{"formula": "SrAs₂Se₄", "sg": "P1, #1", "xc": "r²SCAN", "hole conductivity effective mass (directional harmonic mean) [mₑ]": 1.037, "G_VRH [GPa]": 8.35, "aggregate Young's modulus Y (VRH) [GPa]": 21.90, "VRH Poisson's ratio": 0.311, "speed of sound (longitudinal, polycrystalline) [km s⁻¹]": 2.628, "S-wave velocity of the polycrystalline material [km s⁻¹]": 1.376}
{"formula": "LiAlB₁₄", "sg": "Imma, #74", "case": "hole carriers", "xc": "r2SCAN with spin–orbit coupling", "thermoelectric power (TEP) at 300 K with doping of 1e+18 per cubic centimetre [uV/K]": 487, "thermoelectric power (TEP) at 300 K with doping of 1e+19 per cubic centimetre [uV/K]": 296, "thermoelectric power (TEP) at 300 K with doping of 1e+20 per cubic centimetre [uV/K]": 150, "thermoelectric power (TEP) at 300 K with doping of 1e+21 per cubic centimetre [uV/K]": 68}
{"formula": "CaLaBiTe", "sg": "R3m, #160", "xc": "r2SCAN+rVV10", "principal EFG component Vzz at the Ca site [×10²¹ V/m²]": 0.134, "EFG asymmetry parameter η at the Ca site": 0.00, "Ca quadrupolar coupling magnitude [MHz]": 0.132, "Ca NQR frequency ν_NQR (highest line) [MHz]": 0.028, "principal EFG component Vzz at the La site [×10²¹ V/m²]": 0.96, "EFG asymmetry parameter η at the La site": 0.00}
{"formula": "zincblende SiGe", "xc": "HSE06", "average volume per atom [Å^3/atom]": 21.3}
{"formula": "Sr(BH4)2", "sg": "Pbcn", "case": "electrons", "xc": "HSE06 with spin–orbit coupling", "thermoelectric power (TEP) at 900 K with doping of 1e+18 per cubic centimetre [uV/K]": -724, "thermoelectric power (TEP) at 900 K with doping of 1e+19 per cubic centimetre [uV/K]": -526, "thermoelectric power (TEP) at 900 K with doping of 1e+20 per cubic centimetre [uV/K]": -329, "thermoelectric power (TEP) at 900 K with doping of 1e+21 per cubic centimetre [uV/K]": -146}
{"formula": "zircon-type YAsO₄", "xc": "GGA-PBEsol", "enthalpy of formation [eV per atom]": -2.48}
{"formula": "Hf₂Pt₉Ge", "sg": "P4/mmm, #123", "xc": "r²SCAN", "average volume per atom [Å^3/atom]": 15.8}
{"formula": "CsGdS₂", "sg": "R-3m, #166", "case": "at a temperature of 300 K", "xc": "r2SCAN+rVV10", "lattice thermal conductivity κL in the a direction [W/(m·K)]": 4.3, "κph ∥ b [W/(m·K)]": 4.3, "lattice thermal conductivity along the c axis [W/(m·K)]": 2.8}
{"formula": "MoSi₂", "sg": "P6₂22, #180", "xc": "r²SCAN", "formation energy ΔEcp relative to the most competing phases [meV atom⁻¹]": 25}
{"formula": "Ta₁₈.₅Nb₇.₈Si₂.₆O₇₁.₁ glass", "xc": "r2SCAN+rVV10", "remark": "a learned potential made the glass", "Born effective charge averaged over Nb atoms [e]": 5.98, "Born effective charge averaged over O atoms [e]": -2.46, "Born effective charge averaged over Si atoms [e]": 4.25, "Born effective charge averaged over Ta atoms [e]": 6.33}
{"formula": "Ni₃As₂Se₂", "sg": "C2/m, #12", "xc": "r²SCAN", "density of states at the Fermi energy [per eV per atom]": 0.56}
{"formula": "BaAg₂HfS₄", "sg": "I222, #23", "xc": "r2SCAN+rVV10", "stiffness coefficient c44 [GPa]": 11.5, "stiffness coefficient c55 [GPa]": 8.9, "stiffness coefficient c66 [GPa]": 18.8}
{"formula": "IrRhCoAl₃", "sg": "P4mm, #99", "case": "(1 1 0)-oriented surface, 8.3 Å thick film", "xc": "HSEsol", "remark": "doubtful", "vacuum work function [eV]": 4.94}
{"formula": "Nb₅Cr", "sg": "Cmmm, #65", "case": "(0 1 0)-oriented surface, 6.7 Å thick film", "xc": "PET-OMAD-S (machine-learned potential)", "surface formation energy [J m⁻²]": 2.11}
{"formula": "Sn3TeSe8", "sg": "R-3m", "xc": "r2SCAN+rVV10", "number of electrons in occupied 4p states per Se atom": 4.4, "barycentre of the filled part of the Se 4p band referenced to the Fermi energy [eV]": -2.53}
{"formula": "Cs₂PtC₂", "sg": "P-3m1, #164", "case": "aluminum replacing carbon", "xc": "r2SCAN with HSE06 band edges", "zero-phonon energy for hole capture at a centre of charge -1 [eV]": 1.33, "dFC (hole capture, initial charge state -1) [eV]": 0.35, "average phonon energy ⟨ħω⟩ for hole trapping at a defect of charge -1 [meV]": 22, "lower-bound Huang-Rhys factor for capture of a hole by the defect with charge -1": 15.9, "classical hole capture barrier from the configuration coordinate diagram (initial charge -1) [eV]": 0.70, "Eem (radiative h⁺ capture, initial charge -1) [eV]": 0.98}
{"formula": "TlSrVS₄", "sg": "P2₁/m, #11", "xc": "r2SCAN+rVV10", "energy spacing of the two uppermost valence bands [eV]": 0.05}
{"formula": "Pt₂Ni₂CuRu₃", "sg": "Fmmm, #69", "case": "-2% equibiaxial strain in (001)", "xc": "GGA-PBEsol", "unit-cell parameter a [Å]": 7.154, "length of lattice vector b [Å]": 7.232, "lattice constant c [Å]": 7.845, "crystallographic density Dx [g/cm³]": 14.31, "avg. NN distance rNN [Å]": 2.543, "shortest Ru–neighbor distance in the first coordination shell [Å]": 2.543}
{"formula": "LaPd2P2", "sg": "P4/nmm", "xc": "r²SCAN", "density of states at the Fermi energy [per eV per atom]": 0.29}
{"formula": "Sr₂Fe₂O₅", "sg": "Ima2, #46", "xc": "r2SCAN+U", "electron effective mass along the a axis [mₑ]": 10, "electron effective mass along c [mₑ]": 11, "electron effective mass along [010] [mₑ]": 42}
{"formula": "Ca₂LaCo₄Ga₂", "sg": "C2/m, #12", "xc": "r²SCAN", "principal EFG component Vzz at the Ca site [×10²¹ V/m²]": 2.71, "EFG asymmetry parameter η at the Ca site": 0.86, "Ca quadrupolar coupling magnitude [MHz]": 2.67, "Ca NQR frequency ν_NQR (highest line) [MHz]": 0.527, "principal EFG component Vzz at the La site [×10²¹ V/m²]": -15.6, "EFG asymmetry parameter η at the La site": 0.06}
{"formula": "Mg₂NiZn", "sg": "Fm-3m, #225", "xc": "PET-OMat-S (machine-learned potential)", "min. optical phonon freq. at Γ (imag. as negative) [cm⁻¹]": 99.74}
{"formula": "wurtzite AlN", "sg": "P63mc", "case": "Ge on Al's site next to Ti on Al's site", "xc": "PBE0", "metastable (+/0) CTL above the VBM [eV]": 4.80, "metastable (0/-) CTL above the VBM [eV]": 4.81}
{"formula": "CsKAgNbS4", "sg": "C2/c", "case": "no spin", "xc": "r2SCAN+rVV10", "enthalpy of formation [eV per atom]": -1.20}
{"formula": "Sn₄PtS₉Se", "sg": "Cm, #8", "case": "2D sheet, thickness 1 layer", "xc": "rVV10", "cleavage energy Ecl [J m⁻²]": 0.36}
{"formula": "Sc₂PuCl₆", "sg": "C2/m, #12", "xc": "r2SCAN+rVV10", "enthalpy of formation [eV per atom]": -2.26}
{"formula": "V10NbW", "sg": "C2/m", "case": "C2/m order", "xc": "BEEF-vdW", "DOS near EF (about ±0.4 eV) [states/eV per atom]": 1.534}
{"formula": "Li₂Cr(CO₃)(PO₄)", "sg": "P2₁, #4", "xc": "r2SCAN+U", "mean Cr spin moment together with the spin it induces in its surroundings [μB]": 3}
{"formula": "WMoAl₂B₂", "sg": "Amm2, #38", "xc": "r²SCAN", "G [GPa]": 158, "modulus of elasticity in tension [GPa]": 387}
{"formula": "GaAlBi₂", "sg": "I-42d, #122", "xc": "r2SCAN+rVV10", "Bader partial charge averaged over Ga sites [e]": 0.31, "Bader partial charge averaged over Al sites [e]": 1.53, "Bader partial charge averaged over Bi sites [e]": -0.92}
{"formula": "Na₂CrF₄", "sg": "P2₁/c, #14", "case": "(0 1 0)-oriented surface, 14.0 Å thick film", "xc": "vdW-DF-C09", "VBM depth below vacuum [eV]": 2.71}
{"formula": "LuCoC₂", "sg": "Amm2, #38", "xc": "HSE06+D3", "average volume per atom [Å^3/atom]": 10.9}